B1 indium(III) nitride by DFT-LDA -> volume of the conventional unit cell (Z = 4) 99.20 Å³
Sc2AsTe (space group C2/m, monoclinic) by DFT (r2SCAN) -> volume of the conventional unit cell (Z = 2) 183.5 Å³, volume per atom 22.94 Å³
delta-aluminum oxide hydroxide (space group Pmn21, orthorhombic) by HSE06+D3 -> volume of the conventional unit cell (Z = 2) 55.12 Å³
manganese(II) telluride (MnTe) (space group P63/mmc, hexagonal) by SevenNet-0 (machine-learned potential) (remark: doubtful: it relaxed to a cell whose proportions differ from the given one's by over 8%) -> volume of the conventional unit cell (4 atoms) 91.56 Å³
RuZn3 (space group I4/mmm, tetragonal) by DFT (r2SCAN) -> volume of the conventional unit cell 216.6 Å³, number of formula units Z 4, volume per atom 13.54 Å³
antifluorite potassium telluride by PW91 -> volume of the conventional unit cell (Z = 4) 550.1 Å³
LuWN3 (space group R3c) by DFT (PBEsol) -> volume of the conventional unit cell (hexagonal axes) 356.1 Å³, number of formula units Z 6
Zr2TaVN4 (space group P3m1, trigonal) by DFT (PBEsol) -> volume of the conventional unit cell 84.69 Å³, number of atoms in the cell 8
Cd4Mn2Se3Te3 (space group Pm, monoclinic) by DFT (PBE) -> volume of the conventional unit cell 377.9 Å³, number of formula units Z 1
Pt4GeSi3 (space group Pm, monoclinic) by DFT (PBE) -> volume of the conventional unit cell (8 atoms) 126.0 Å³, volume per atom 15.75 Å³
CeZn2 (space group Imma) by DFT (r2SCAN) -> volume of the conventional unit cell 254.3 Å³, number of atoms in the cell 12, volume per atom 21.19 Å³
Sr8Ti8C9 (space group P4/nmm, tetragonal) by DFT (r2SCAN) -> volume of the conventional unit cell (Z = 2) 1257 Å³, volume per atom 25.14 Å³